Computed values

According to DFT (r2SCAN), VCr₂Tl₃Se₆ (C2/m) has a modulus of the Cr atomic spin moment with SO coupling of 3.01 μB, a modulus of the V atomic spin moment with SO coupling of 2.07 μB and a spin contribution to the total magnetic moment with SOC of 8.15 μB per formula unit.